BeZnGe2As4 (space group I-4) was studied in ensemble Monte Carlo (on r2SCAN's valleys corrected by HSE06), where its electron drift velocity under an applied field of 100 kV/cm equals 0.65 10⁷ cm/s.